MgSiO3 post-perovskite (Cmcm, orthorhombic), +2.25% [010]/[100] shear strain
functional: PET-OMat-S (machine-learned potential)
E_strain: 0.758 meV/atom
shear stress σs: 1.301 GPa

Y3ScO6 (R-3), +4.5% uniaxial strain along [0001], other dimensions held
functional: MACE-MPA-0 (machine-learned potential)
E_strain: 16.78 meV/atom
uniaxial stress (+ tensile, − compressive): 8.114 GPa

hexagonal La2O3, uniaxial [1-100] strain of +1%
functional: DFT-PBEsol
E_strain: 0.442 meV/atom
uniaxial stress (+ tensile, − compressive): 0.895 GPa

MoWY2Ge2C (Cm, monoclinic), uniaxial [001] strain of +3%, laterally clamped
functional: DFT-PBEsol
E_strain: 9.532 meV/atom
uniaxial stress (+ tensile, − compressive): 5.951 GPa

Sr2SH2 (P-3m1, trigonal), +4.5% [1-100]/[0001] shear strain
functional: vdW-DF-cx
E_strain: 4.297 meV/atom
shear stress σs: 1.470 GPa

ordered Zn0.2Hg0.8Se0.4Te0.6 (I-4m2, tetragonal), (001)-plane biaxial strain: +0.5%
functional: MACE-MPA-0 (machine-learned potential)
E_strain: 0.202 meV/atom
half-trace of the in-plane stress tensor (compression negative): 0.195 GPa

ordered In0.2Ga0.8P0.6As0.4 (R3m, rhombohedral), uniaxial [11-20] strain of +1.5%
functional: DFT-r2SCAN
E_strain: 1.861 meV/atom
uniaxial stress (+ tensile, − compressive): 1.767 GPa

ZnTe (P6422, hexagonal), +2.25% [0001]/[1-100] shear strain
functional: bond-order (force field)
remark: doubtful: it relaxed to a cell whose proportions differ from the given one's by over 8%
E_strain: 1.018 meV/atom
shear stress σs: 0.583 GPa

GeSe2 (Fdd2, orthorhombic), (100)-plane biaxial strain: +2.4%
functional: DFT-r2SCAN
E_strain: 2.728 meV/atom
half-trace of the in-plane stress tensor (compression negative): 0.649 GPa

Cu9NiPt2 (Cmmm, orthorhombic), (001)-plane biaxial strain: +1.5%
functional: PET-OMat-S (machine-learned potential)
E_strain: 2.229 meV/atom
half-trace of the in-plane stress tensor (compression negative): 1.785 GPa

Pt2Nb3Hf3 (Pmm2, orthorhombic), uniaxial [010] strain of -3%
functional: PET-OMAD-S (machine-learned potential)
E_strain: 12.78 meV/atom
uniaxial stress (+ tensile, − compressive): -7.763 GPa

CuSnSb2 (I-42d), +0.75% biaxial strain in the (001) plane
functional: SevenNet-l3i5 (machine-learned potential)
E_strain: 0.379 meV/atom
half-trace of the in-plane stress tensor (compression negative): 0.271 GPa

NiAl (C2/m, monoclinic), (001)-plane biaxial strain: -1.5%
functional: MACE-MPA-0 (machine-learned potential)
E_strain: 5.067 meV/atom
half-trace of the in-plane stress tensor (compression negative): -4.181 GPa

InAgSe2 (R-3m, rhombohedral), +3.6% [0001]/[11-20] shear strain
functional: PET-MAD-S 1.6 (machine-learned potential)
E_strain: 1.544 meV/atom
shear stress σs: 0.627 GPa

In6S7 (P21/m), -0.8% uniaxial strain along [010]
functional: DFT-PBEsol
E_strain: 0.352 meV/atom
uniaxial stress (+ tensile, − compressive): -0.598 GPa

Ni9Hf2Mg (P4/mmm, tetragonal), (001)-plane biaxial strain: +2.4%
functional: PET-OMat-S (machine-learned potential)
E_strain: 8.763 meV/atom
half-trace of the in-plane stress tensor (compression negative): 4.466 GPa

ordered MgTe0.25Se0.75 (Pm-3m, cubic), (111)-plane biaxial strain: +2%
functional: DFT-PBEsol
E_strain: 6.352 meV/atom
half-trace of the in-plane stress tensor (compression negative): 2.317 GPa

Ba2MnTeO6 (Fm-3m), +0.75% biaxial strain in the (001) plane
functional: MACE-MPA-0 (machine-learned potential)
remark: not the ground state
E_strain: 0.875 meV/atom
half-trace of the in-plane stress tensor (compression negative): 1.251 GPa

SnCd2Se3S (Cm, monoclinic), uniaxial [001] strain of +1.2%
functional: PET-MAD-S 1.6 (machine-learned potential)
E_strain: 0.516 meV/atom
uniaxial stress (+ tensile, − compressive): 0.460 GPa

In4SbPBi2 (I-4), +2% biaxial strain in the (001) plane
functional: DFT-PBEsol
E_strain: 4.413 meV/atom
half-trace of the in-plane stress tensor (compression negative): 1.034 GPa

NbP2 (C2/m, monoclinic), (001)-plane biaxial strain: +2%
functional: WC
E_strain: 11.77 meV/atom
half-trace of the in-plane stress tensor (compression negative): 5.409 GPa

Pb3Mg2S5 (R-3m, rhombohedral), uniaxial [1-100] strain of -2%
functional: MACE-MPA-0 (machine-learned potential)
E_strain: 1.622 meV/atom
uniaxial stress (+ tensile, − compressive): -1.120 GPa

ordered Sb2Se2Te0.5S0.5 (P2/m, monoclinic), biaxially strained by -1.5% in the (001) plane, cell otherwise fixed
functional: MACE-MPA-0+D3(BJ) (machine-learned potential)
E_strain: 3.552 meV/atom
half-trace of the in-plane stress tensor (compression negative): -1.489 GPa

NbAsP (C2/m, monoclinic), +1.2% [001]/[010] shear strain
functional: DFT-PBEsol
E_strain: 0.814 meV/atom
shear stress σs: 1.304 GPa